According to phonons alone in r2SCAN, at 300 K, Dy2PdCu (P21/m, #11) has a r2SCAN electron mean free path at 300 K of 8.0 nm.